First-principles data

CuAg$_2$SrF$_6$ in P2$_1$/c
functional: r2SCAN+U
computed electronic band gap: 2.14 eV

ordered Ta$_{0.5}$Nb$_{0.5}$O$_2$ in Cmmm
functional: r²SCAN
D$_{calc}$: 7.95 g/cm^3
formation energy ΔE$_{cp}$ relative to the most competing phases: 96 meV/atom
E$_{coh}$ per atom: 7.08 eV atom⁻¹
DOS at the Fermi level: 0.45 per eV per atom